First-principles data

monoclinic In3GaTeS3 [Pm] (ε_biax = +1% in the (001) plane) was studied in PET-MAD-S 1.6 (machine-learned potential), where its atomic volume equals 26.4 Å³ per atom.
Holes in tetragonal RbAl(NH2)4 [P4/n] was studied in HSE06 with spin–orbit coupling (remark: The holes are so heavy that they may hop rather than move in bands, which the calculation assumes), where its Seebeck coefficient at 900 K and a carrier concentration of 1e+18 cm⁻³ equals 820 μV K⁻¹, its Seebeck coefficient at 900 K and a carrier concentration of 1e+19 cm⁻³ equals 622 μV K⁻¹, its Seebeck coefficient at 900 K and a carrier concentration of 1e+20 cm⁻³ equals 423 μV K⁻¹ and its Seebeck coefficient at 900 K and a carrier concentration of 1e+21 cm⁻³ equals 221 μV K⁻¹.
Within WC, tetragonal Ti2N2S [I4/mmm] is found to have a formation energy of -1.58 eV/atom.
trigonal RbLiPtBr6 [P312] was studied in r2SCAN+rVV10 shifted to the HSE06 gap, where its direct optical absorption onset E_onset at 1 μm⁻¹ equals 2.86 eV, its calculated E_onset − Eg equals 0.06 eV, its direct optical absorption onset E_onset at 10 μm⁻¹ equals 2.97 eV, its absorption coefficient at 589 nm from direct transitions equals 0.00 per μm and its ideal solar cell efficiency η (thickness L = 0.5 μm, direct absorption) equals 6.3 %.
trigonal GaAl2PSb2 [P3m1] ((0001) plane strained biaxially by +3.6%, remaining dimensions unchanged) was studied in r2SCAN meta-GGA, where its mean nearest-neighbor separation equals 2.570 angstrom, its shortest Al–neighbor distance in the first coordination shell equals 2.379 angstrom and its longest center-to-vertex distance in the Al coordination polyhedron equals 2.699 angstrom.
CaPt2Ge [Cmcm] was studied in r2SCAN meta-GGA, where its electric field gradient (EFG) Vzz at calcium nuclei equals -1.73 ×10²¹ V/m², its η of the EFG at Ca equals 0.26, its magnitude of e²qQ/h at the Ca site equals 1.71 MHz, its frequency of the uppermost Ca NQR line equals 0.364 MHz and its electric field gradient (EFG) Vzz at germanium nuclei equals 3.90 ×10²¹ V/m².
orthorhombic TlMnZrF7 [Cmcm] was studied in r2SCAN+U, where its B/G equals 2.55, its longitudinal elastic wave velocity (vl) equals 4.49 km s⁻¹, its vt equals 2.28 km s⁻¹, its mean sound velocity vm equals 2.55 km s⁻¹, its Debye temperature TD equals 307 K and its minimum lattice contribution to the thermal conductivity equals 0.82 W m-1 K-1.
Within DFT-LDA, hexagonal KScTe2 [P6_3/mmc] is found to have a reciprocal of the direction-averaged inverse hole effective mass of 0.276 m_e.
Sc11Pd4In9 [Cmmm] was studied in r2SCAN meta-GGA, where its Sc–Pd nearest-neighbor distance equals 2.71 angstrom, its Pd–In nearest-neighbor distance equals 2.93 angstrom and its Sc–In nearest-neighbor distance equals 3.03 angstrom.
Within r2SCAN+rVV10, 2H-WS2 [P6_3/mmc] (T = 300 K) is found to have a cubic-to-harmonic force ratio in percent at classical thermal displacements of 11, a percentage share of four-phonon interactions in the scattering of heat-conducting phonons of 5 and a tunnelling contribution as a percentage of thermal conductivity of 0.00.
Sc6P5 [C2/m] was studied in r2SCAN meta-GGA, where its DOS at the Fermi level equals 0.25 per eV per atom.
A V_O center in monoclinic LaTaO4 [P2_1/c] (atomic position 4e: 0.16, -0.01, 0.14) was studied in r2SCAN with HSE06 band edges (remark: further charges may be stable), where its emission bandwidth at room temperature for hole capture by a center of charge +1 equals 0.70 eV.
Within HSE06 hybrid DFT, monoclinic AgCdAlTe3 [Cm] (ε_biax = +0.8% in the (001) plane) (remark: doubtful) is found to have a reciprocal of the direction-averaged inverse hole effective mass of 0.295 m_e.
Within MS-PBEl, C15 TiCo2 [Fd-3m] (+2% biaxial strain in the (110) plane) is found to have a calculated band gap Eg of 0.00 eV.
Within r2SCAN+rVV10, smirnite (Bi2O2(TeO3)) is found to have an electric field gradient (EFG) Vzz at tellurium nuclei of -45.0 ×10²¹ V/m² and a η of the EFG at Te of 0.03.
hexagonal CaYPd4Zn2 [P-6m2] was studied in MACE-MPA-0 (machine-learned potential), where its Voigt–Reuss–Hill shear modulus equals 29.50 GPa, its Hill-averaged Young's modulus equals 77.07 GPa, its C11 equals 125.5 GPa, its C12 equals 61.89 GPa, its C13 equals 41.86 GPa and its C33 equals 79.32 GPa.
tetragonal YMnFeGe2 [I-4m2] was studied in r2SCAN meta-GGA, where its logarithmic volume derivative of the magnetic moment equals 0.89 and its bulk modulus equals 96.0 GPa.
orthorhombic Mg3Hf5 [Pmm2] was studied in r2SCAN meta-GGA, where its electronic density of states N(EF) with SO coupling equals 0.66 per eV per atom and its cohesive energy including spin-orbit coupling equals 4.34 eV/atom.
Within r2SCAN+rVV10, CaEuPBr [R3m] is found to have a local magnetic moment on Eu of 6.81 μB and a local magnetic moment on P of -0.06 μB.
Within r2SCAN+rVV10, monoclinic Na2PrErTe4 [P2/m] is found to have an Er–Te nearest-neighbor distance of 3.07 angstrom, a Na–Te nearest-neighbor distance of 3.17 angstrom and a Pr–Te nearest-neighbor distance of 3.17 angstrom.
Nd vacancy in RbNdMo2O8 [Pbcn] was studied in r2SCAN with HSE06 band edges (remark: further charges may be stable), where its E_ZPL (electron capture, initial charge -2) equals 2.59 eV and its ⟨ħω⟩ (e⁻ capture, initial q = -2) equals 65 meV.
Within Boltzmann equation in r2SCAN+rVV10, orthorhombic Cu2CdSiTe2Se2 [Fmm2] is found to have a ratio of coherence conductivity κc to total lattice thermal conductivity κL at room temperature (BTE with the r2SCAN functional) of 3.27 %, a lattice thermal conductivity anisotropy ratio κ_max/κ_min at room temperature (BTE, r2SCAN) of 1.23, a κ_lat along the lowest-conductivity axis (T = 300 K, BTE, r²SCAN) of 2.79 W m-1 K-1, a mean relative phonon linewidth at room temperature (BTE, r2SCAN) of 2.83 % and a directionally averaged lattice thermal conductivity κL at room temperature from the r2SCAN phonon BTE of 3.19 W m-1 K-1.
Within r2SCAN+rVV10 with HSE06 band edges, a MnAl(001) contact to tetragonal BaTiO3(100) (remark: this method failed a lab check: a barrier's change between two metals on one substrate) is found to have a Schottky barrier to the conduction band of 0.146 eV and a Schottky barrier to the valence band of 3.14 eV.
An Er_Sb center in monoclinic AuSbO3 [C2/m] (host decomposition products as atomic reservoirs) was studied in r2SCAN with HSE06 band edges (remark: further charges may be stable; The perfect crystal gains by a distortion that a defect or a carrier set off in another calculation, so it is probably unstable at 0 K, and these numbers are for the undistorted form), where its formation energy at the VBM for charge state -2 equals 3.06 eV.